{"compound": "CuHg2GaS4", "space_group": "Fmm2", "method": "BEEF-vdW", "remark": "doubtful: it includes the strain energy of another functional's geometry", "energy relative to the I-4 order [meV/atom]": 15.26}
{"compound": "Rb2PbPuBr8", "space_group": "P2/m", "method": "r²SCAN+rVV10", "sizes of spin moments (with spin-orbit coupling, Pu) [μB]": 3.82, "net spin moment (with spin-orbit coupling) [μB per formula unit]": 3.86}
{"compound": "NiGeO3", "space_group": "Pmma", "method": "r²SCAN+U", "electron density of states mass [m_e]": 0.34, "effective density of conduction states at 300 K [per cm³]": 4.9e+18, "distance to the next conduction band of its spin [eV]": 1.28, "hole mass [m_e]": 2.2, "hole density of states mass [m_e]": 2.3, "effective density of valence states at 300 K [per cm³]": 8.6e+19}
{"compound": "ZnPSeS2", "space_group": "C2/m", "system": "two-dimensional crystal, 1-layer-thick film", "method": "HSE06+D3", "cleavage energy [J/m²]": 0.21}
{"compound": "Rh2MnIn", "space_group": "P4/mmm", "method": "DFT-r2SCAN", "resistivity times mean free path along worst axis [×10⁻¹⁶ Ω m²]": 21.4, "spin polarisation of current [%]": 8}
{"compound": "polar orthorhombic ZrO2", "system": "F(O) center, site 4a: 0.13 0.43 0.36", "method": "DD-RSH-CAM", "remark": "further charges may be stable", "emission width at 300 K (hole capture at charge 0) [eV]": 0.67}
{"compound": "Nb6Mo3W", "space_group": "Amm2", "method": "PET-OMAD-S (machine-learned potential)", "shear modulus (Hill average) [GPa]": 54.61, "Young's modulus (Hill average) [GPa]": 149.5, "highest zone-centre vibration of the computed cell [cm⁻¹]": 229.7, "energy of mixing from Nb3Mo2 and Nb3W2 in the I4/mmm structure [meV/atom]": -0.047, "Poisson's ratio (Hill average)": 0.369, "longitudinal speed of sound in a polycrystal [km/s]": 5.054}
{"compound": "InGaTeO6", "space_group": "P-31c", "system": "p-type transport", "method": "r²SCAN+SOC", "remark": "The holes are so heavy that they may hop rather than move in bands, which the calculation assumes", "highest power factor over relaxation time (300 K) [×10¹⁰ W/(m K² s)]": 20, "highest power factor over relaxation time (600 K) [×10¹⁰ W/(m K² s)]": 29}
{"compound": "Ba2La2Mn4O11", "space_group": "Cmmm", "system": "T = 300 K", "method": "r²SCAN+U", "lattice thermal conductivity [W/(m K)]": 4.1, "isotopically pure lattice thermal conductivity [W/(m K)]": 4.1, "lattice thermal conductivity in 100 nm grains [W/(m K)]": 3.0, "lattice thermal diffusivity [mm²/s]": 1.6, "isochoric heat capacity [MJ/(m³ K)]": 2.64, "heat capacity weighted anharmonic linewidth percent of frequency": 2.5}
{"compound": "CuCdGaS3", "space_group": "Cm", "system": "holes", "method": "HSE06+SOC", "Seebeck coefficient at 300 K (doping 1e+18 per cm³) [μV/K]": 569, "Seebeck coefficient at 300 K (doping 1e+19 per cm³) [μV/K]": 371, "Seebeck coefficient at 300 K (doping 1e+20 per cm³) [μV/K]": 179, "Seebeck coefficient at 300 K (doping 1e+21 per cm³) [μV/K]": 34}
{"compound": "Tl3NbSe3S", "space_group": "R3m", "method": "r²SCAN+rVV10 shifted to the HSE06 gap", "computed onset above band gap [eV]": 0.03, "onset of direct absorption at 10 per μm [eV]": 2.95, "direct absorption at 589 nm [per μm]": 0.00, "efficiency of an ideal solar cell 0.5 μm thick by direct absorption [%]": 11.6}
{"compound": "BaFe(CO3)2", "space_group": "P-1", "method": "r²SCAN+U", "elastic constant (C45) [GPa]": 0.2, "elastic constant (C46) [GPa]": -8.9, "elastic constant (C56) [GPa]": 14.3}
{"compound": "LaScZr2P4", "space_group": "P21/m", "system": "2/2 superlattice", "method": "PET-OMat-S (machine-learned potential)", "volume [Å³ per atom]": 20.6}
{"compound": "Ni3CuAl6", "space_group": "P3m1", "system": "Zn(Cu) center, 1 of 4 replaced", "method": "DFT-HSE06", "substitution energy [eV]": 0.65}
{"compound": "Hf2Zr3TaN6", "space_group": "C2/m", "method": "DFT-r2SCAN", "states at the Fermi level per eV per atom of its element (Hf 5d)": 0.38, "states at the Fermi level per eV per atom of its element (Zr 4d)": 0.60, "states at the Fermi level per eV per atom of its element (Ta 5d)": 0.78, "states at the Fermi level per eV per atom of its element (N 2p)": 0.12}
{"compound": "Ti4Mn3Ir", "space_group": "Pmmm", "method": "DFT-r2SCAN", "net spin moment (with spin-orbit coupling) [μB per formula unit]": 1.51}